Simulation summary

Task: estimate the r²SCAN result for YCoB4 (Pbam).
Answer: average QTAIM atomic volume of Y 12.2 Å3, average QTAIM atomic volume of Co 10.1 Å3 and average QTAIM atomic volume of B 8.7 Å3

Q: What does r²SCAN give for TiVMn2As4 (P2/m)?
A: The average QTAIM atomic volume of Ti is 10.4 Å3, the average QTAIM atomic volume of V is 10.9 Å3, the average QTAIM atomic volume of Mn is 11.6 Å3 and the average QTAIM atomic volume of As is 23.5 Å3.

Q: What does r²SCAN give for Mg6Pd2Pt (P-3m1)?
A: The average QTAIM atomic volume of Mg is 6.8 Å3, the average QTAIM atomic volume of Pd is 41.1 Å3 and the average QTAIM atomic volume of Pt is 34.2 Å3.

Task: estimate the r²SCAN+rVV10 result for BiSiTe3 (R-3).
Answer: average QTAIM atomic volume of Bi 27.1 Å3, average QTAIM atomic volume of Si 16.4 Å3 and average QTAIM atomic volume of Te 41.5 Å3

Task: estimate the r²SCAN result for Ti9InAl2 (P4/mmm).
Answer: average QTAIM atomic volume of Ti 14.8 Å3, average QTAIM atomic volume of In 27.0 Å3 and average QTAIM atomic volume of Al 22.5 Å3

Task: estimate the r²SCAN+rVV10 result for Ge3F8 (P21/c).
Answer: average QTAIM atomic volume of Ge 13.0 Å3 and average QTAIM atomic volume of F 13.0 Å3

Task: estimate the r²SCAN result for LuThPd2 (Amm2).
Answer: average QTAIM atomic volume of Lu 16.0 Å3, average QTAIM atomic volume of Th 23.3 Å3 and average QTAIM atomic volume of Pd 25.8 Å3

Task: estimate the r²SCAN result for Sr3Cu2Zn9 (Immm).
Answer: average QTAIM atomic volume of Sr 20.3 Å3, average QTAIM atomic volume of Cu 18.4 Å3 and average QTAIM atomic volume of Zn 20.5 Å3

Task: estimate the r²SCAN result for MnPt2Cu5 (Pbam).
Answer: average QTAIM atomic volume of Mn 10.3 Å3, average QTAIM atomic volume of Pt 18.4 Å3 and average QTAIM atomic volume of Cu 11.2 Å3

Task: estimate the r²SCAN result for Ba2PbTeO6 (C2/m).
Answer: average QTAIM atomic volume of Ba 24.0 Å3, average QTAIM atomic volume of Pb 19.3 Å3, average QTAIM atomic volume of Te 8.6 Å3 and average QTAIM atomic volume of O 14.4 Å3

Q: What does r²SCAN give for TaV2Pt (P42/mmc)?
A: The average QTAIM atomic volume of Ta is 14.7 Å3, the average QTAIM atomic volume of V is 11.5 Å3 and the average QTAIM atomic volume of Pt is 23.1 Å3.

Q: What does r²SCAN give for LaB2C2 (P4/mbm)?
A: The average QTAIM atomic volume of La is 20.0 Å3, the average QTAIM atomic volume of B is 3.8 Å3 and the average QTAIM atomic volume of C is 15.3 Å3.

Task: estimate the r²SCAN+rVV10 result for K2AgU3Se8 (Cm).
Answer: average QTAIM atomic volume of K 22.3 Å3, average QTAIM atomic volume of Ag 21.1 Å3, average QTAIM atomic volume of U 20.4 Å3 and average QTAIM atomic volume of Se 37.4 Å3

Task: estimate the r²SCAN result for Ba2Pt3CuSn4 (P-4m2).
Answer: average QTAIM atomic volume of Ba 25.6 Å3, average QTAIM atomic volume of Pt 27.4 Å3, average QTAIM atomic volume of Cu 18.0 Å3 and average QTAIM atomic volume of Sn 22.4 Å3

Task: estimate the r²SCAN result for La6Ir3As (P21/m).
Answer: average QTAIM atomic volume of La 25.5 Å3, average QTAIM atomic volume of Ir 35.2 Å3 and average QTAIM atomic volume of As 36.6 Å3

Task: estimate the r²SCAN result for ordered In0.875Ga0.125 (Fm-3m).
Answer: average QTAIM atomic volume of In 25.5 Å3 and average QTAIM atomic volume of Ga 23.4 Å3